Mn3Rb2Te4 (space group No. 72) / PBE / conventional cell volume: 1201 Å³ / number of atoms in the cell: 36
La2Pt (space group R-3m) / r2SCAN (remark: doubtful: it relaxed to a cell whose proportions differ from the given one's by over 8%) / conventional cell volume (hexagonal axes, Z = 3): 303.0 Å³
NbTeSe (space group No. 160) / r2SCAN+rVV10 / conventional cell volume (hexagonal axes): 224.3 Å³ / number of formula units Z: 3 / volume per atom: 24.92 Å³
TiCaO2S (space group No. 123) / r2SCAN / conventional cell volume: 73.81 Å³ / number of atoms in the cell: 5